Calculated properties

r2SCAN meta-GGA gives V₄MoAl (space group P4/mmm) (at 4 GPa) a min. optical phonon freq. at Γ (imag. as negative) of 101.4 cm⁻¹.
r2SCAN+D4 predicts that NaH₃N₃C₃O₃Cl (space group R3m) (-1.5% biaxial strain in the (0001) plane) has a min. optical phonon freq. at Γ (imag. as negative) of 32.05 cm⁻¹, a mean clamped-ion dielectric constant of 2.337, a polarization-averaged long-wavelength refractive index of 1.529 and an extraordinary minus ordinary refractive index of -0.236.
PET-MAD-S 1.6 (machine-learned potential) gives KRhS₂ (space group P-3m1) a min. optical phonon freq. at Γ (imag. as negative) of 103.8 cm⁻¹.
DFT (PBEsol) predicts that AgCuZnSiSe₄ (space group I-4) has a min. optical phonon freq. at Γ (imag. as negative) of 42.11 cm⁻¹.
r2SCAN meta-GGA predicts that hexagonal VSi₂ (+2.4% uniaxial strain along [11-20]) has a min. optical phonon freq. at Γ (imag. as negative) of 157.6 cm⁻¹.
MACE-MPA-0 (machine-learned potential) predicts that Ca₂MgN₂ (space group C2/m) (-0.5% biaxial strain in the (001) plane) has a min. optical phonon freq. at Γ (imag. as negative) of 139.5 cm⁻¹.
r2SCAN meta-GGA predicts that InB3N3As (space group P3m1) has a min. optical phonon freq. at Γ (imag. as negative) of 14.39 cm⁻¹.
DFT (PBEsol) predicts that LiYS2 (space group P3m1) has a min. optical phonon freq. at Γ (imag. as negative) of 153.2 cm⁻¹, a mean clamped-ion dielectric constant of 5.271, a polarization-averaged long-wavelength refractive index of 2.296 and an extraordinary minus ordinary refractive index of -0.343.
DFT-LDA gives MnCu₂Al Heusler alloy (space group Fm-3m) a min. optical phonon freq. at Γ (imag. as negative) of 161.3 cm⁻¹.
DFT (PBEsol) predicts that Sr₄Sc₄In₃Ga (space group I4mm) (+2% uniaxial strain along [110], other dimensions held) has a min. optical phonon freq. at Γ (imag. as negative) of 56.58 cm⁻¹.
r2SCAN meta-GGA predicts that Ag₂ZnSiO₄ (space group Pc) (+1% uniaxial strain along [001]) has a min. optical phonon freq. at Γ (imag. as negative) of 40.74 cm⁻¹.
r2SCAN meta-GGA gives Nb₅Cr (space group Cmmm) (at 15 GPa) a min. optical phonon freq. at Γ (imag. as negative) of 132.2 cm⁻¹.